Mg2Ta7V2Be32C26 in No. 123 by PBEsol -> unit-cell volume (Z = 1) 549.9 Å³
Li2CaSiO4 in No. 152 by PET-OMat-S (machine-learned potential) -> conventional cell volume 262.8 Å³, number of formula units Z 3
Mg2Cd2SSe3 in P3m1 by LDA -> cell volume (8 atoms) 207.2 Å³, volume per atom 25.90 Å³
Si2CGe in No. 115 by PET-MAD-S 1.6 (machine-learned potential) -> cell volume 119.6 Å³, number of formula units Z 2, volume per atom 14.95 Å³
NbPdGe in Pnma by r²SCAN -> volume of the conventional unit cell 190.3 Å³, number of formula units Z 4
LiAgPbMnCl6 in No. 146 by r²SCAN -> cell volume V (hexagonal axes, 30 atoms) 751.8 Å³
Si7C in No. 215 by Tersoff (force field) -> cell volume 135.7 Å³, number of formula units Z 1
Y11Al23Ge2N36 in P1 by r2SCANh -> unit cell volume (72 atoms) 888.5 Å³
SnTe2 in Fd-3m by MACE-MPA-0 (machine-learned potential) -> cell volume 1630 Å³, number of formula units Z 16
Ca2(O2)3 in No. 12 by r2SCAN+U+rVV10 -> volume of the conventional unit cell (Z = 2) 210.9 Å³, volume per atom 13.18 Å³
Er2LuHg6 in No. 164 by r²SCAN -> volume of the unit cell 210.4 Å³, number of formula units Z 1, volume per atom 23.38 Å³
CsLaCu2Se4 in Pc by r2SCAN+rVV10 -> unit cell volume (16 atoms) 403.8 Å³, volume per atom 25.24 Å³
CaRh3Sn2 in P6mm by HSE06 -> unit-cell volume (Z = 1) 118.8 Å³
MgNi2Al in No. 194 by HSEsol -> conventional cell volume 107.9 Å³, number of atoms in the cell 8, volume per atom 13.49 Å³
Mn2Au2OS3 in No. 187 by r²SCAN -> unit cell volume 282.7 Å³, number of formula units Z 2
Ta14S29 in No. 1 by r2SCAN+rVV10 -> unit-cell volume (43 atoms) 852.3 Å³, volume per atom 19.82 Å³